Simulation summary

## BaSrGa$_4$O$_8$ (Imm2)
r2SCAN meta-GGA results
bulk elastic modulus: 87 GPa

## Na$_2$In$_2$S$_3$Te (C2)
r2SCAN meta-GGA results
bulk elastic modulus: 27 GPa